Simulation summary

Calculations on ordered Sn0.5Ge0.5Se (No. 123) with PBEsol yield a cell volume V (4 atoms) of 95.77 Å³ and a volume per atom of 23.94 Å³.

With r2SCAN, we obtain for ScCu5 (No. 191) a cell volume V of 82.04 Å³ and a number of formula units Z of 1.

With r2SCAN+rVV10, we obtain for GeTaWS7 (No. 26) a cell volume of 1559 Å³, a number of formula units Z of 8 and a volume per atom of 19.49 Å³.

Calculations on Sm7Ag33In8 (R3m) with r2SCAN yield a cell volume V (hexagonal axes) of 2925 Å³ and a number of formula units Z of 3.

Calculations on PrAgAl3 (No. 107) with PET-OMat-S (machine-learned potential) yield a volume of the unit cell (Z = 2) of 208.4 Å³.

With PBE, we obtain for FeCoAl2 (No. 26) a cell volume V (8 atoms) of 99.93 Å³.

Calculations on CdF2 (P42/mnm) with PBE+D4 yield a conventional cell volume of 95.84 Å³ and a number of atoms in the cell of 6.

Calculations on YAu5As (P4/mmm) with r2SCAN yield a volume of the conventional unit cell (7 atoms) of 141.3 Å³ and a volume per atom of 20.18 Å³.

With r2SCAN+rVV10, we obtain for Cs2GaReN4 (I-4) a unit cell volume of 303.8 Å³, a number of atoms in the cell of 16 and a volume per atom of 18.99 Å³.

Calculations on SrPbZr2O6 (Pmm2) with SevenNet-0 (machine-learned potential) yield a conventional cell volume (10 atoms) of 150.3 Å³.

With r2SCAN+U, we obtain for SmFeGe2O7 (No. 14) a unit cell volume of 546.0 Å³ and a number of formula units Z of 4.

With PBEsol, we obtain for orthorhombic CsPbBr3 a conventional cell volume of 733.2 Å³ and a number of atoms in the cell of 20.

With optB88-vdW, we obtain for HgF2 (No. 225) a cell volume (Z = 4) of 175.8 Å³.

With HISS, we obtain for Ni7PdAl4 (No. 6) a unit cell volume (Z = 1) of 138.0 Å³.

With r2SCAN, we obtain for Pb2SeTe (No. 166) a unit cell volume (hexagonal axes) of 769.7 Å³, a number of formula units Z of 6 and a volume per atom of 32.07 Å³.

With PBE, we obtain for MgHf2O5 (Cmcm) a unit cell volume of 430.0 Å³ and a number of formula units Z of 4.

Calculations on PbGe7 (P-4m2) with optB86b-vdW yield a unit cell volume (Z = 1) of 208.6 Å³.

With PET-OMAD-S (machine-learned potential), we obtain for ordered Ta0.5Nb0.5C (No. 164) a unit-cell volume of 45.57 Å³ and a number of atoms in the cell of 4.

With r2SCAN, we obtain for Fe3NiP2 (No. 189) a unit-cell volume (Z = 3) of 198.4 Å³ and a volume per atom of 11.02 Å³.

Calculations on CaAlAg4 (No. 216) with PBEsol yield a unit-cell volume (24 atoms) of 461.4 Å³.

Calculations on Mg2CoAg (No. 123) with SCAN+rVV10 (remark: doubtful: a missing or small moment may come from starting with too little spin, or none) yield a unit cell volume of 60.55 Å³ and a number of formula units Z of 1.

Calculations on Mo8Ru (I4/mmm) with r2SCAN yield a unit cell volume of 278.3 Å³ and a number of formula units Z of 2.

With PET-MAD-S 1.6 (machine-learned potential), we obtain for BaSrAg6In (No. 156) a unit cell volume of 216.9 Å³ and a number of formula units Z of 1.

With rev-vdW-DF2, we obtain for kawazulite (Bi2Te2Se) a unit cell volume (hexagonal axes, Z = 3) of 493.9 Å³ and a volume per atom of 32.93 Å³.

With PBEsol, we obtain for Ca3Zn5S7Se (No. 156) a volume of the conventional unit cell of 371.5 Å³ and a number of formula units Z of 1.

Calculations on AgNi4Zn5 (No. 123) with PBEsol yield a volume of the conventional unit cell of 122.1 Å³, a number of atoms in the cell of 10 and a volume per atom of 12.21 Å³.

Calculations on InGa3N4 (No. 156) with PET-OMat-S (machine-learned potential) yield a volume of the unit cell of 102.5 Å³, a number of formula units Z of 1 and a volume per atom of 12.81 Å³.

Calculations on BaO (P63/mmc) with r2SCAN yield a unit-cell volume of 167.5 Å³ and a number of atoms in the cell of 8.

Calculations on Ba3TiSnS7 (P63) with r2SCAN yield a cell volume (24 atoms) of 695.0 Å³.

Calculations on AlB2 (No. 191) with PBEsol yield a unit cell volume (3 atoms) of 25.37 Å³.

With PBEsol, we obtain for Ba3GaO4F (No. 140) a unit cell volume (Z = 4) of 603.4 Å³.

Calculations on Sc2Te3 (No. 12) with HSE06 yield a conventional cell volume of 600.8 Å³ and a number of formula units Z of 4.